Calculations on Sr2In3Sn (#8) with r²SCAN yield an elastic constant (C44) of 28.1 GPa, an elastic constant (C55) of 19.2 GPa, an elastic constant (C66) of 20.2 GPa, an elastic constant (C15) of -5.0 GPa, an elastic constant (C25) of 7.9 GPa and an elastic constant (C35) of -0.5 GPa.

Calculations on C10H6BrN3S (#2) with r2SCAN+rVV10 yield an elastic constant (C44) of 10.6 GPa, an elastic constant (C55) of 5.3 GPa, an elastic constant (C66) of 4.4 GPa, an elastic constant (C14) of -1.1 GPa, an elastic constant (C15) of -2.0 GPa and an elastic constant (C16) of -0.4 GPa.

With r2SCAN+rVV10, we obtain for PdSnSe3 (#12) an elastic constant (C46) of 0.6 GPa.

With r²SCAN, we obtain for Ca3AgGa2 (#65) an elastic constant (C44) of 35.7 GPa, an elastic constant (C55) of 38.0 GPa and an elastic constant (C66) of 10.5 GPa.

With r²SCAN, we obtain for Ti6Co5Pt (#71) an elastic constant (C44) of 88.9 GPa, an elastic constant (C55) of 75.8 GPa and an elastic constant (C66) of 88.7 GPa.

Calculations on Na3Al(HPO4)(PO4)(OH) (#12) with r²SCAN yield an elastic constant (C11) of 118 GPa, an elastic constant (C12) of 39.6 GPa, an elastic constant (C13) of 48.4 GPa, an elastic constant (C22) of 143 GPa, an elastic constant (C23) of 42.0 GPa and an elastic constant (C33) of 87.6 GPa.

Calculations on CaC6 (#166) with r²SCAN yield an elastic constant (C11) of 757 GPa, an elastic constant (C12) of 84.6 GPa, an elastic constant (C13) of 36.8 GPa, an elastic constant (C33) of 144 GPa, an elastic constant (C44) of 23.0 GPa and an elastic constant (C14) of 0.9 GPa.

With r²SCAN, we obtain for V2MnRu3 (#123) an elastic constant (C11) of 398 GPa, an elastic constant (C12) of 165 GPa, an elastic constant (C13) of 150 GPa, an elastic constant (C33) of 302 GPa, an elastic constant (C44) of 111 GPa and an elastic constant (C66) of 127 GPa.

Calculations on TiTa4B6 (#65) with r²SCAN yield an elastic constant (C44) of 254 GPa, an elastic constant (C55) of 273 GPa and an elastic constant (C66) of 230 GPa.

Calculations on HfTi2C3 (#71) with r²SCAN yield an elastic constant (C11) of 506 GPa, an elastic constant (C12) of 121 GPa, an elastic constant (C13) of 131 GPa, an elastic constant (C22) of 511 GPa, an elastic constant (C23) of 126 GPa and an elastic constant (C33) of 498 GPa.

With r²SCAN, we obtain for CuB2S4O16 (#2) an elastic constant (C44) of 50.1 GPa, an elastic constant (C55) of 18.6 GPa, an elastic constant (C66) of 11.9 GPa, an elastic constant (C14) of -5.8 GPa, an elastic constant (C15) of -2.4 GPa and an elastic constant (C16) of -2.6 GPa.

With r²SCAN, we obtain for Ta3Nb4Au2 (C2/m) an elastic constant (C11) of 282 GPa, an elastic constant (C12) of 171 GPa, an elastic constant (C13) of 129 GPa, an elastic constant (C22) of 250 GPa, an elastic constant (C23) of 170 GPa and an elastic constant (C33) of 271 GPa.

Calculations on YPd2O4 (#88) with r²SCAN yield an elastic constant (C16) of 30.5 GPa.

Calculations on Sc3Hf5N8 (#166) with r²SCAN yield an elastic constant (C11) of 498 GPa, an elastic constant (C12) of 125 GPa, an elastic constant (C13) of 140 GPa, an elastic constant (C33) of 482 GPa, an elastic constant (C44) of 198 GPa and an elastic constant (C14) of -17.9 GPa.

With r²SCAN, we obtain for URuSb2 (P4/nmm) an elastic constant (C11) of 163 GPa, an elastic constant (C12) of 81.6 GPa, an elastic constant (C13) of 41.0 GPa, an elastic constant (C33) of 129 GPa, an elastic constant (C44) of 56.3 GPa and an elastic constant (C66) of 82.4 GPa.

With r2SCAN+rVV10, we obtain for Ba2SiSe2S2 (P21/m) an elastic constant (C44) of 21.3 GPa, an elastic constant (C55) of 23.5 GPa, an elastic constant (C66) of 15.3 GPa, an elastic constant (C15) of -15.3 GPa, an elastic constant (C25) of 0.4 GPa and an elastic constant (C35) of 1.9 GPa.

Calculations on KHo2CuSe4 (#63) with r2SCAN+rVV10 yield an elastic constant (C44) of 21.4 GPa, an elastic constant (C55) of 29.1 GPa and an elastic constant (C66) of 44.1 GPa.

Calculations on Ti4GaSn (C2/m) with r²SCAN yield an elastic constant (C46) of 4.5 GPa.

With r²SCAN, we obtain for Sc4NiPd2Zn (R-3m) an elastic constant (C11) of 159 GPa, an elastic constant (C12) of 88.6 GPa, an elastic constant (C13) of 80.2 GPa, an elastic constant (C33) of 166 GPa, an elastic constant (C44) of 28.6 GPa and an elastic constant (C14) of -6.5 GPa.

With r²SCAN, we obtain for ZrFeSi2 (Cmce) an elastic constant (C44) of 105 GPa, an elastic constant (C55) of 96.4 GPa and an elastic constant (C66) of 87.7 GPa.

With r²SCAN, we obtain for MgTiPd2Bi2 (#122) an elastic constant (C11) of 132 GPa, an elastic constant (C12) of 78.6 GPa, an elastic constant (C13) of 75.9 GPa, an elastic constant (C33) of 135 GPa, an elastic constant (C44) of 42.2 GPa and an elastic constant (C66) of 37.6 GPa.

Calculations on Al2SiO (I-42d) with r²SCAN (remark: elastically unstable) yield an elastic constant (C11) of 76.6 GPa, an elastic constant (C12) of 132 GPa, an elastic constant (C13) of 78.1 GPa, an elastic constant (C33) of 178 GPa, an elastic constant (C44) of 37.0 GPa and an elastic constant (C66) of 55.6 GPa.

Calculations on AgAlSnTe4 (#82) with r2SCAN+rVV10 yield an elastic constant (C11) of 42.6 GPa, an elastic constant (C12) of 19.4 GPa, an elastic constant (C13) of 26.7 GPa, an elastic constant (C33) of 44.5 GPa, an elastic constant (C44) of 22.8 GPa and an elastic constant (C66) of 18.8 GPa.

Calculations on C8H6N2O2 (#2) with r2SCAN+rVV10 yield an elastic constant (C44) of 15.6 GPa, an elastic constant (C55) of 5.5 GPa, an elastic constant (C66) of 7.0 GPa, an elastic constant (C14) of 3.3 GPa, an elastic constant (C15) of -1.4 GPa and an elastic constant (C16) of -1.2 GPa.